Computed values

rigid-ion Morse (force field) gives MgZnO₂ (space group C2/m) a unit cell volume of 222.9 Å³ and a number of formula units Z of 6.

DFT (PBEsol) predicts that CdN6 (space group C2) has a unit cell volume (28 atoms) of 410.9 Å³.

PET-OMat-S (machine-learned potential) predicts that TiAl3-type TaGa₃ has a unit cell volume (Z = 2) of 128.2 Å³.

DFT (r2SCAN) gives GdMnB₄ (space group Pbam) a unit cell volume (Z = 4) of 236.4 Å³.

DFT (r2SCAN) gives InGa₃N₂As₂ (space group R3m) a unit cell volume (hexagonal axes) of 428.7 Å³ and a number of formula units Z of 3.

hybrid DFT (HSE06) predicts that SrGeN2 (space group I-42d) has a unit cell volume (Z = 4) of 229.0 Å³.

OFR2 gives AgNaIn₂Se₄ (space group I4̄2m) a unit cell volume of 454.5 Å³ and a number of formula units Z of 2.

TM gives L12 Pd₃Sn a unit cell volume (4 atoms) of 63.17 Å³ and a volume per atom of 15.79 Å³.

r²SCAN+rVV10 gives Mg₇Zn₈AlOF₃₁ (space group Cm) a unit cell volume (Z = 2) of 1054 Å³ and a volume per atom of 10.98 Å³.

DFT (r2SCAN) gives HgSe (space group I4) a unit cell volume (32 atoms) of 1240 Å³.

r²SCAN+rVV10 predicts that WO₃ (space group P2₁/m) has a unit cell volume of 97.96 Å³ and a number of formula units Z of 2.

DFT (r2SCAN) gives Ca₄N₂HI (space group R3̄m) a unit cell volume (hexagonal axes) of 463.8 Å³ and a number of atoms in the cell of 24.

DFT (r2SCAN) gives Co₂GeSi (space group P2₁) a unit cell volume of 180.0 Å³ and a number of formula units Z of 4.

r²SCAN+U gives Li₂AgFeO₄ (space group I4̄m2) a unit cell volume of 153.4 Å³, a number of atoms in the cell of 16 and a volume per atom of 9.590 Å³.

r²SCAN+rVV10 predicts that Ge₂Sb₂Se₅ (space group P3̄m1) has a unit cell volume (Z = 1) of 224.1 Å³.

HSEsol predicts that Hf₃Nb₃Ru₄Ir₂ (space group P4/mmm) has a unit cell volume of 192.2 Å³ and a number of formula units Z of 1.

PET-MAD-S 1.6 (machine-learned potential) predicts that CuSiNS (space group R3m) has a unit cell volume (hexagonal axes) of 233.6 Å³ and a number of formula units Z of 3.

PET-OMat-S (machine-learned potential) predicts that MgBiSeS (space group R3m) has a unit cell volume (hexagonal axes) of 280.2 Å³ and a number of formula units Z of 3.

hybrid DFT (HSE06) predicts that AlB₆N₄P₃ (space group R3m) has a unit cell volume (hexagonal axes) of 377.8 Å³, a number of formula units Z of 3 and a volume per atom of 8.995 Å³.

DFT (PBEsol) predicts that MgHgS2 (space group Cm) has a unit cell volume of 381.5 Å³ and a number of atoms in the cell of 16.

DFT (r2SCAN) predicts that ordered NiSe₀.₅S₀.₅ (space group I4̄2d) has a unit cell volume (16 atoms) of 271.2 Å³.

DFT (r2SCAN) gives NbSn₃S₇Se (space group R3m) a unit cell volume (hexagonal axes) of 860.1 Å³, a number of atoms in the cell of 36 and a volume per atom of 23.89 Å³.

BEEF-vdW predicts that GeSi10C (space group P3m1) has a unit cell volume (12 atoms) of 228.2 Å³.

HSE06+D3 predicts that Xe (space group Im3̄m) has a unit cell volume of 145.3 Å³, a number of atoms in the cell of 2 and a volume per atom of 72.65 Å³.